First-principles data

| crystal | space group | functional | remark | mixing energy relative to PtI2 and PtBr2 in the P21/c structure [meV per atom] |
|---|---|---|---|---|
| Pt4I5Br3 | P1 | r2SCAN+SOC | doubtful: it includes the strain energy of another functional's geometry | 6.146 |